Simulation summary

DFT (r2SCAN) predicts that Pt3InSn5 (space group C2/c) has a total magnetic moment of 0.00 μB per formula unit.
DFT (r2SCAN) predicts that Heusler Ru2TiGa (space group Fm-3m) has a net magnetic moment of 0.00 μB/formula unit.
r2SCAN+U gives orthorhombic MgVO₃ (space group Cmcm) (remark: the magnetic order is undecided) a magnetic moment of 0.00 μB/formula unit.
DFT (r2SCAN) gives rhombohedral NdAlF₆ (space group R3̄) (remark: 4f moments left out) a magnetic moment of 0.00 μB per formula unit.
DFT (r2SCAN) predicts that LiAm3TaO6 (space group R-3c) has a total magnetic moment of 0.00 μB/formula unit.
r2SCAN+rVV10 predicts that monoclinic LiReCl₆ (space group C2/m) (remark: other calculations of this phase find no net moment) has a total magnetic moment of 2.0 μB/formula unit.
DFT (r2SCAN) predicts that cubic Ti₃NbC₃N (space group Pm3̄m) has a magnetic moment of 0.00 μB/formula unit.
PBE+D3(BJ) predicts that VSn2S6 (space group P-3m1) (remark: another spin order may be lower) has a total spin moment per formula unit of 1.01 μB.
DFT (r2SCAN) gives RbYbF3 (space group Pm-3m) a net moment per formula unit of 0.11 μB.
DFT (r2SCAN) predicts that cubic Mg₂IrH₇ (space group Fm3̄m) has a total spin moment per formula unit of 0.00 μB.
DFT (r2SCAN) gives tetragonal FePdCo₂ (space group I4/mmm) (remark: another spin order may be lower) a total magnetic moment per formula unit of 7.07 μB.
DFT (r2SCAN) gives rhombohedral Fe₂Co₂Al (space group R3̄m) a magnetic moment of 8.45 μB/formula unit.
r2SCAN+D4 predicts that SbI3Cl8 (space group P-1) has a net magnetic moment of 0.00 μB per formula unit.
r2SCAN+U predicts that monoclinic MnScF₇ (space group P2₁) has a total magnetic moment of 0.00 μB per formula unit.
DFT (r2SCAN) gives MnIr2Sn4 (space group R-3m) (remark: not the ground state; doubtful: it relaxed to a cell whose proportions differ from the given one's by over 8%) a magnetic moment per formula unit of 3.98 μB.
HISS gives FeCo3Ni12 (space group Amm2) (remark: doubtful: the run may have ended in a false, metastable or unconverged electronic or spin state; another spin order may be lower) a total spin moment of 18.34 μB/formula unit.
r2SCAN+rVV10 predicts that Ta2Mo5Co (space group Pmmm) (remark: another spin order may be lower) has a magnetic moment of 1.70 μB/formula unit.
AM05 predicts that tetragonal Ba₂SnMnO₆ (space group P4/mmm) (remark: not the ground state) has a magnetic moment per formula unit of 3.0 μB.
DFT (r2SCAN) gives AgTaO3 (space group R-3c) a total spin moment of 0.00 μB per formula unit.
DFT (r2SCAN) gives tetragonal Na₂PdH₄ (space group I4/mmm) a magnetic moment of 0.00 μB per formula unit.
DFT (r2SCAN) predicts that HfReSi (space group P-62m) has a total spin moment of 0.00 μB per formula unit.
r2SCAN+rVV10 predicts that monoclinic CuTe₂F (space group P2₁) has a magnetic moment of 0.00 μB per formula unit.
r2SCAN+rVV10 gives hexagonal Pt₂CrO₇ (space group P6₃mc) a net magnetic moment of 0.00 μB per formula unit.
DFT (r2SCAN) gives hexagonal Th₃Ni₁₃B₂ (space group P6/mmm) a total spin moment per formula unit of 0.00 μB.
DFT (r2SCAN) gives orthorhombic WMoO₆ (space group Amm2) a net moment per formula unit of 0.00 μB.
DFT (LDA) gives cubic Fe₃RhN (space group Pm3̄m) (remark: doubtful) a total spin moment per formula unit of 6.70 μB.
DFT (PBEsol) predicts that cubic Co₃Al (space group Fm3̄m) has a magnetic moment of 4.00 μB/formula unit.
DFT (r2SCAN) predicts that triclinic CoPt (space group P1̄) (remark: another spin order may be lower) has a total magnetic moment per formula unit of 2.41 μB.
DFT (r2SCAN) predicts that tetragonal SrCoO₃ (space group I4/mmm) has a total magnetic moment per formula unit of 3.02 μB.
hybrid DFT (HSE06) predicts that tetragonal K₄BaO₃ (space group I4̄m2) has a magnetic moment of 0.00 μB/formula unit.
r2SCAN+rVV10 predicts that rhombohedral TlInF₆ (space group R3̄) has a total magnetic moment of 0.00 μB per formula unit.
PBEsol+SOC gives monoclinic FeCoGa₂ (space group C2/m) a magnetic moment of 0.36 μB/formula unit.